Crystal, Symmetry, Method, Remark, Result
MnSbO2(PO4), Pbcn, r²SCAN+U, -, energy above the hull (EAH) 49 meV per atom; mass density 5.22 g/cm^3; DFT+SOC formation energy -2.075 eV atom⁻¹
CsK2LiI4 (cesium potassium lithium iodide), Cmcm, r²SCAN+rVV10, -, energy above the hull (EAH) 14 meV per atom; cohesive energy of the solid 2.88 eV atom⁻¹; mass density 3.49 g/cm^3; DFT+SOC formation energy -1.611 eV atom⁻¹
SmTiO3Cl, C2/m, r²SCAN, 4f levels left out, energy above the hull (EAH) 0.0 meV per atom; mass density 5.02 g/cm^3
CuAlTeO6, P4_2nm, r²SCAN, -, energy above the hull (EAH) 21 meV per atom; cohesive energy of the solid 4.55 eV atom⁻¹; mass density 5.83 g/cm^3; DFT+SOC formation energy -1.560 eV atom⁻¹
BaCr10O15 (barium chromium oxide), Cmce, r²SCAN+U, -, energy above the hull (EAH) 39 meV per atom; mass density 5.39 g/cm^3
RbGaPaBr6 (rubidium gallium protactinium bromide), P-31c, r²SCAN+rVV10, -, energy above the hull (EAH) 61 meV per atom; cohesive energy of the solid 3.68 eV atom⁻¹; mass density 4.10 g/cm^3; DFT+SOC formation energy -1.497 eV atom⁻¹
KCeBe2H8 (potassium cerium beryllium hydride), R-3m, r²SCAN, -, energy above the hull (EAH) 0.0 meV per atom; cohesive energy of the solid 2.99 eV atom⁻¹; mass density 2.56 g/cm^3
ErPuI6 (erbium plutonium iodide), R-3, r²SCAN+rVV10, 4f levels left out, energy above the hull (EAH) 58 meV per atom; mass density 5.88 g/cm^3; total magnetic moment without the 4f contribution 0.00 μB per formula unit